Computed values

Compound, Symmetry, Functional, Result
monoclinic Rb₂Te₅, "C2/m, #12", r²SCAN+rVV10, mean on site force constant (Rb) 24 N/m; mean on site force constant (Te) 65 N/m
gamma′-GaSe, "R3̄m, #166", r²SCAN+rVV10, mean on site force constant (Ga) 152 N/m; mean on site force constant (Se) 132 N/m
orthorhombic Zn₂Dy, "Imma, #74", r2SCAN, mean on site force constant (Dy) 82 N/m; mean on site force constant (Zn) 81 N/m
tetragonal SbBO₄, "I4₁/amd, #141", r2SCAN, mean on site force constant (Sb) 488 N/m; mean on site force constant (B) 428 N/m; mean on site force constant (O) 340 N/m
monoclinic SbSe₂, "C2/m, #12", r²SCAN+rVV10, mean on site force constant (Sb) 99 N/m; mean on site force constant (Se) 99 N/m
monoclinic NaSbF₄, "P2₁/c, #14", r²SCAN+rVV10, mean on site force constant (Na) 55 N/m; mean on site force constant (Sb) 338 N/m; mean on site force constant (F) 109 N/m
orthorhombic Ti₂Y₂LiO₅S₂, "Immm, #71", r2SCAN, mean on site force constant (Li) 64 N/m; mean on site force constant (Y) 141 N/m; mean on site force constant (Ti) 311 N/m; mean on site force constant (O) 170 N/m; mean on site force constant (S) 115 N/m
TlCu2O2, Imma, r2SCAN, mean on site force constant (Tl) 52 N/m; mean on site force constant (Cu) 197 N/m; mean on site force constant (O) 190 N/m
orthorhombic Ta₃LaO₉, "Pnma, #62", r2SCAN, mean on site force constant (La) 176 N/m; mean on site force constant (Ta) 481 N/m; mean on site force constant (O) 231 N/m
orthorhombic HgPrCsSe₃, "Cmcm, #63", r²SCAN+rVV10, mean on site force constant (Cs) 26 N/m; mean on site force constant (Pr) 100 N/m; mean on site force constant (Hg) 78 N/m; mean on site force constant (Se) 86 N/m
monoclinic BaSeO₃, "P2₁/m, #11", r2SCAN, mean on site force constant (Ba) 85 N/m; mean on site force constant (Se) 583 N/m; mean on site force constant (O) 207 N/m
tetragonal Tc₅Si₃, "I4/mcm, #140", r2SCAN, mean on site force constant (Tc) 194 N/m; mean on site force constant (Si) 199 N/m